ordered Mg0.5Cd0.5GeP2 [I-4] by r²SCAN -> volume of the unit cell 355.8 Å³, number of atoms in the cell 16
Ba2CuO2Cl [R-3m] by r²SCAN -> unit-cell volume (hexagonal axes, 18 atoms) 450.7 Å³
Bi3SbSeTe5 [Cm] by PET-OMat-S (machine-learned potential) -> unit cell volume (Z = 2) 720.1 Å³
AlAu5 [P4/mmm] by EAM (force field) -> volume of the conventional unit cell (Z = 1) 104.0 Å³, volume per atom 17.33 Å³
AsCsLi2O4 [I-42m] by HSE06 -> volume of the conventional unit cell 237.5 Å³, number of atoms in the cell 16, volume per atom 14.85 Å³
AuPd3 [I4/mmm] by PET-OMat-S (machine-learned potential) -> unit cell volume 127.5 Å³, number of formula units Z 2
S2Se2SnTi [P-3m1] by rev-vdW-DF2 -> volume of the unit cell (Z = 2) 271.1 Å³, volume per atom 22.59 Å³
Nb3MoCu2Al6 [P3m1] by SevenNet-0 (machine-learned potential) -> unit-cell volume (Z = 1) 181.2 Å³